| Formula | Symmetry | experiment | Functional | Remark | Result |
|---|---|---|---|---|---|
| O6 Sr2 Ta1 Tm1 | P21/c, no. 14 | - | r2SCAN | 4f levels left out | E above hull 0.0 meV/atom; D_calc 7.47 g cm⁻³; ΔE_f with SOC -3.505 eV atom⁻¹ |
| Ca1 Cu1 Sc1 Te3 | Cmcm, no. 63 | - | r2SCAN+rVV10 | - | E above hull 21 meV/atom; cohesive energy of the solid 4.25 eV atom⁻¹; D_calc 5.61 g cm⁻³; ΔE_f with SOC -1.229 eV atom⁻¹ |
| Y4Mn5ZrO15 | P1 | - | r2SCAN+U | - | E above hull 18 meV/atom; D_calc 5.15 g cm⁻³ |
| Cs3 Li1 O7 P2 | C2221, no. 20 | - | r2SCAN | - | E above hull 0.0 meV/atom; cohesive energy of the solid 4.79 eV atom⁻¹; D_calc 4.12 g cm⁻³ |
| Be1 Ce2 S4 | P21/m, no. 11 | - | r2SCAN | - | E above hull 55 meV/atom; cohesive energy of the solid 5.39 eV atom⁻¹; D_calc 4.59 g cm⁻³ |
| O1 Sr1 Te1 Zn1 | Cmc21, no. 36 | - | r2SCAN | - | E above hull 47 meV/atom; cohesive energy of the solid 3.89 eV atom⁻¹; D_calc 5.19 g cm⁻³; ΔE_f with SOC -1.787 eV atom⁻¹ |
| LaAgSnSe3 | Cmcm | - | r2SCAN+rVV10 | - | E above hull 126 meV/atom; cohesive energy of the solid 4.24 eV atom⁻¹; D_calc 6.33 g cm⁻³; ΔE_f with SOC -1.070 eV atom⁻¹ |
| Ba4Au2AsP | P2/m | - | r2SCAN+rVV10 | - | E above hull 90 meV/atom; cohesive energy of the solid 3.93 eV atom⁻¹; D_calc 5.98 g cm⁻³; ΔE_f with SOC -1.006 eV atom⁻¹ |
| Sc2NpO6 | P42/mnm | - | r2SCAN | - | E above hull 0.0 meV/atom; cohesive energy of the solid 6.78 eV atom⁻¹; D_calc 6.12 g cm⁻³; ΔE_f with SOC -3.537 eV atom⁻¹ |
| Ca1 Cu2 O8 V2 | P21/c, no. 14 | - | r2SCAN+U | - | E above hull 17 meV/atom; D_calc 3.89 g cm⁻³ |
| At1 F1 Pb1 | P4/nmm, no. 129 | - | r2SCAN+rVV10 | - | E above hull 1 meV/atom; D_calc 8.68 g cm⁻³; ΔE_f with SOC -1.433 eV atom⁻¹ |
| CaCr2O4 | Pmmn | CaCr2O4 (phase not stated): density 4.8 g/cm³ (pycnometry) | r2SCAN+U | - | E above hull 11 meV/atom; D_calc 4.22 g cm⁻³ |
| Sr2P3 | P21/c | - | r2SCAN+rVV10 | - | E above hull 28 meV/atom; cohesive energy of the solid 3.98 eV atom⁻¹; D_calc 3.63 g cm⁻³ |
| Cu2 O9 Ra4 Sc2 | Fmmm, no. 69 | - | r2SCAN | - | E above hull 0.0 meV/atom; cohesive energy of the solid 5.39 eV atom⁻¹; D_calc 7.41 g cm⁻³; ΔE_f with SOC -2.612 eV atom⁻¹ |
| Ag1 Al1 S1 Se1 | I212121, no. 24 | - | r2SCAN | - | E above hull 4 meV/atom; cohesive energy of the solid 3.81 eV atom⁻¹; D_calc 4.47 g cm⁻³ |
| lithium tellurite (Li2TeO3) | C2/c, no. 15 | - | r2SCAN+rVV10 | - | E above hull 0.0 meV/atom; cohesive energy of the solid 4.18 eV atom⁻¹; D_calc 3.99 g cm⁻³; ΔE_f with SOC -1.793 eV atom⁻¹ |
| Ba3Se2S | Immm | - | r2SCAN+rVV10 | - | E above hull 6 meV/atom; cohesive energy of the solid 4.93 eV atom⁻¹; D_calc 4.77 g cm⁻³ |
| F9 Ni1 Pd2 | P321, no. 150 | - | r2SCAN+U | - | E above hull 85 meV/atom; D_calc 4.75 g cm⁻³ |
| TlTbS2 | R-3m | - | r2SCAN+rVV10 | 4f levels left out | E above hull 0.0 meV/atom; D_calc 6.85 g cm⁻³; ΔE_f with SOC -1.698 eV atom⁻¹ |
| plutonium oxide chloride (PuOCl) | R-3m, no. 166 | PuOCl (P4/nmm): formation enthalpy -222.8 kcal/mol, or -3.221 eV/atom (298 K); PuOCl (tetragonal, PbFCl type, P4/nmm): density 8.81 g/cm³ | r2SCAN+rVV10 | - | E above hull 63 meV/atom; cohesive energy of the solid 5.73 eV atom⁻¹; D_calc 7.84 g cm⁻³; ΔE_f with SOC -3.073 eV atom⁻¹ |
| Cs1 F1 S1 Tl2 | P21/m, no. 11 | - | r2SCAN+rVV10 | - | E above hull 58 meV/atom; cohesive energy of the solid 3.25 eV atom⁻¹; D_calc 6.53 g cm⁻³; ΔE_f with SOC -1.319 eV atom⁻¹ |
| Er1 K3 O8 V2 | P-3m1, no. 164 | - | r2SCAN | 4f levels left out | E above hull 0.0 meV/atom; D_calc 3.79 g cm⁻³ |
| Ba1 Ho2 S4 | Pnma, no. 62 | density 5.5 g/cm³ (CaFe2O4 type, X-ray density) | r2SCAN+rVV10 | 4f levels left out | E above hull 0.0 meV/atom; D_calc 5.63 g cm⁻³ |
| C16H16N4O4 | P-1, no. 2 | - | r2SCAN+rVV10 | - | E above hull 134 meV/atom; cohesive energy of the solid 5.09 eV atom⁻¹; D_calc 1.62 g cm⁻³ |